Simulation summary

| compound | space group | theory | remark | magnetic moment per formula unit [μB] |
|---|---|---|---|---|
| PuNaKF6 | P-31c | r²SCAN | - | 4.00 |
| AlCo2Cr | Fm-3m | GGA-PBEsol | - | 3.0 |
| TaTiO4 | P-4m2 | LAK | another spin order may be lower | 1.00 |
| ZnMgSe2 | Pna2_1 | r2SCAN+rVV10 | - | 0.00 |